Simulation summary

According to r2SCAN, TaMnCoIr (Pmmm) has a perceptual lightness L* of 76, a CIE 1976 a* coordinate of 1, a yellowness (b*) of -4 and a CIE 1976 a,b chroma of 4. According to r2SCAN, Chevrel-phase LuMo6Se8 has a perceptual lightness L* of 73, a CIE 1976 a* coordinate of 2, a yellowness (b*) of 3 and a CIE 1976 a,b chroma of 4. At the r2SCAN level, LaAgCd (P-6m2) shows a perceptual lightness L* of 84, a CIE 1976 a* coordinate of 2, a yellowness (b*) of 14 and a CIE 1976 a,b chroma of 14. At the r2SCAN level, Nb1 O3 Sr1 (P4/mbm, no. 127) shows a perceptual lightness L* of 65, a CIE 1976 a* coordinate of 48, a yellowness (b*) of 75 and a CIE 1976 a,b chroma of 89. At the r2SCAN level, Ga3 In2 Sn2 (P-1, no. 2) shows a perceptual lightness L* of 91, a CIE 1976 a* coordinate of 1, a yellowness (b*) of 0.00 and a CIE 1976 a,b chroma of 1. According to r2SCAN, Ca1 Cu2 Si1 Zn1 (Imm2, no. 44) has a perceptual lightness L* of 82, a CIE 1976 a* coordinate of -2, a yellowness (b*) of -1 and a CIE 1976 a,b chroma of 3. At the r2SCAN level, Al1 Cu4 (P21/m, no. 11) shows a perceptual lightness L* of 89, a CIE 1976 a* coordinate of 4, a yellowness (b*) of 17 and a CIE 1976 a,b chroma of 17. At the r2SCAN level, Nb1 Rh5 Ta4 (P4/mmm, no. 123) shows a perceptual lightness L* of 81, a CIE 1976 a* coordinate of -4, a yellowness (b*) of 1 and a CIE 1976 a,b chroma of 4.